DFT results

SrMgZnN₂ (I4mm) was studied in r2SCAN, where its unit cell volume (Z = 2) equals 162.4 Å³.

Ca2MgCdAs2Te (R3m) was studied in r²SCAN+rVV10, where its conventional cell volume (hexagonal axes) equals 541.4 Å³ and its number of atoms in the cell equals 21.

Al2B2N2SbAs (Cm) was studied in PET-OMat-S (machine-learned potential), where its unit cell volume (Z = 2) equals 219.9 Å³.

Within r2SCAN, Ta2MnOs (P4/mmm) is found to have a unit-cell volume of 60.26 Å³, a number of atoms in the cell of 4 and a volume per atom of 15.06 Å³.

In₄NP₂As (Pm) was studied in PBEsol, where its conventional cell volume equals 185.1 Å³, its number of atoms in the cell equals 8 and its volume per atom equals 23.14 Å³.

In8SeS5 (P2/m) was studied in SevenNet-0 (machine-learned potential) (remark: doubtful: it relaxed to a cell whose proportions differ from the given one's by over 8%), where its unit cell volume equals 765.8 Å³ and its number of formula units Z equals 2.

Within PBEsol, HfFeRhIn (P-42m) is found to have a volume of the conventional unit cell of 246.6 Å³ and a number of atoms in the cell of 16.

Pd₂AuGa₂ (P4/mbm) was studied in r2SCAN, where its volume of the unit cell equals 153.8 Å³, its number of formula units Z equals 2 and its volume per atom equals 15.38 Å³.

Within r²SCAN+D3(BJ), C₄H₂₀B₄Cl₂N₂O₆ (P-1) is found to have a conventional cell volume of 352.0 Å³ and a number of formula units Z of 1.

Within revTPSS, Hf₃Mn₂Co (P4/mmm) is found to have a unit cell volume (Z = 1) of 91.20 Å³ and a volume per atom of 15.20 Å³.

GaSb₂BBi₄ (P3m1) was studied in PET-OMat-S (machine-learned potential), where its cell volume V (Z = 1) equals 282.0 Å³.

Zr₄GaSn (P4/mcc) was studied in r2SCAN, where its unit-cell volume equals 259.8 Å³ and its number of formula units Z equals 2.

Within r2SCAN, lead zirconium oxide (Cmcm) is found to have a unit-cell volume of 566.9 Å³, a number of atoms in the cell of 40 and a volume per atom of 14.17 Å³.

Within r2SCAN, Dy₃Cu₄Si₄ (Immm) is found to have a unit cell volume (Z = 2) of 365.2 Å³ and a volume per atom of 16.60 Å³.

Within r²SCAN+rVV10, KTlSe (Pmn21) is found to have a volume of the unit cell (6 atoms) of 206.9 Å³ and a volume per atom of 34.49 Å³.

Within r2SCAN, Sc₂Zr₂O₇ (Fd-3m) is found to have a unit cell volume (Z = 8) of 1067 Å³ and a volume per atom of 12.12 Å³.